Computed values

Zr4TiN5(1 1 0) surface (space group No. 87), 15.1 Å thick film; HSE; electronic DOS in a window of about ±0.2 eV centered on the Fermi energy: 0.317 states/eV per atom
VW2CN2 (space group C2), at 5 GPa; PET-OMAD-S (machine-learned potential); lowest zone-centre optic mode frequency (negative when imaginary): 223.0 cm^-1
YScTe3 (space group No. 63); r2SCAN+rVV10; formation energy: -1.54 eV atom⁻¹
ZnSn3O4 (space group Fm-3m); HSE; calculated minimum direct band gap: 1.47 eV; calculated Eg^SOC: 1.14 eV; density ρ: 6.25 g/cm^3; formation energy with respect to competing phases: 107 meV per atom